We ran DFT (PBEsol) on HfWAlC (P-6m2) (remark: without LO-TO splitting) and found that its highest zone-center phonon is 673 cm-1.
When strontium hydroxyfluoride (Sr(OH)F) (Pmn21) is calculated with DFT (r2SCAN) (remark: without LO-TO splitting), the highest zone-center phonon is 3620 cm-1.